[r2SCAN] Fe2Sn13 (space group P-1): E_hull = 204 meV atom⁻¹, E_coh = 3.24 eV per atom, D(E_F) = 0.44 per eV per atom, bare electronic specific heat coefficient γ = 15.5 mJ/(mol K²), crystal density = 6.86 g/cm3, ΔE_f with SOC = 0.206 eV per atom
[r2SCAN] Mg3Rh5Si6 (space group Pmmn): E_hull = 92 meV atom⁻¹, E_coh = 4.94 eV per atom, D(E_F) = 0.23 per eV per atom, bare electronic specific heat coefficient γ = 7.6 mJ/(mol K²), crystal density = 6.01 g/cm3
[r2SCAN] HfZrTiNi2Pd2As4 (space group Pm): E_hull = 20 meV atom⁻¹, E_coh = 4.98 eV per atom, D(E_F) = 0.13 per eV per atom, bare electronic specific heat coefficient γ = 3.4 mJ/(mol K²), crystal density = 8.70 g/cm3, ΔE_f with SOC = -0.821 eV per atom
[r2SCAN] MoPd3 (space group Pmmn): E_hull = 40 meV atom⁻¹, E_coh = 4.53 eV per atom, D(E_F) = 0.68 per eV per atom, bare electronic specific heat coefficient γ = 6.36 mJ/(mol K²), crystal density = 11.63 g/cm3
[r2SCAN] Sr2Pt4AuIn3 (space group P-4m2): E_hull = 70 meV atom⁻¹, E_coh = 4.42 eV per atom, D(E_F) = 0.40 per eV per atom, bare electronic specific heat coefficient γ = 9.4 mJ/(mol K²), crystal density = 11.1 g/cm3, ΔE_f with SOC = -0.692 eV per atom
[r2SCAN] Fe6AlSn (space group P4/mmm): E_hull = 86 meV atom⁻¹, E_coh = 4.37 eV per atom, D(E_F) = 0.50 per eV per atom, bare electronic specific heat coefficient γ = 9.44 mJ/(mol K²), crystal density = 7.69 g/cm3, ΔE_f with SOC = -0.017 eV per atom
[r2SCAN] Pd3Cu3Al2 (space group Pmmm): E_hull = 48 meV atom⁻¹, E_coh = 4.40 eV per atom, D(E_F) = 0.26 per eV per atom, bare electronic specific heat coefficient γ = 4.88 mJ/(mol K²), crystal density = 8.83 g/cm3
[r2SCAN] Sc2Ti2SbAs (space group I4mm): E_hull = 33 meV atom⁻¹, E_coh = 4.74 eV per atom, D(E_F) = 0.56 per eV per atom, bare electronic specific heat coefficient γ = 7.86 mJ/(mol K²), crystal density = 5.43 g/cm3, ΔE_f with SOC = -0.935 eV per atom
[r2SCAN] HfGa (space group I41/amd): E_hull = 0.0 meV atom⁻¹, E_coh = 5.21 eV per atom, D(E_F) = 0.39 per eV per atom, bare electronic specific heat coefficient γ = 1.86 mJ/(mol K²), crystal density = 11.19 g/cm3, ΔE_f with SOC = -0.604 eV per atom
[r2SCAN] MnPd8Al2 (space group Immm): E_hull = 36 meV atom⁻¹, E_coh = 4.49 eV per atom, D(E_F) = 0.33 per eV per atom, bare electronic specific heat coefficient γ = 8.7 mJ/(mol K²), crystal density = 9.69 g/cm3
[r2SCAN] Sc5PdZn4 (space group P4/mmm): E_hull = 0.0 meV atom⁻¹, E_coh = 3.52 eV per atom, D(E_F) = 0.69 per eV per atom, bare electronic specific heat coefficient γ = 16.3 mJ/(mol K²), crystal density = 5.36 g/cm3
[r2SCAN+U] CsFeIrO6 (space group P312): E_hull = 141 meV atom⁻¹, D(E_F) = 0.24 per eV per atom, bare electronic specific heat coefficient γ = 4.95 mJ/(mol K²), crystal density = 5.10 g/cm3, ΔE_f with SOC = -1.082 eV per atom